Computed values

| Compound | Space group | Method | Calculated band-gap energy [eV] |
|---|---|---|---|
| Br8KRbV2 | R-3, rhombohedral | r2SCAN+U+rVV10 | 2.06 |
| double perovskite LuO6Sr2Ta | - | HSE06 | 5.49 |